First-principles data

| compound | space group | case | functional | result |
|---|---|---|---|---|
| ThPo2Br2 | C2/m | - | r2SCAN+rVV10 | bandgap calculated with spin–orbit coupling (SOC) 0.00 eV |
| TaTi5 | P-62m | +1.2% uniaxial strain along [0001] | PBEsol+SOC | average DOS within approximately ±0.2 eV of the Fermi level 1.486 states/eV per atom; strain energy Es 1.120 meV atom⁻¹; applied uniaxial stress (σ > 0 for tension) 1.807 GPa |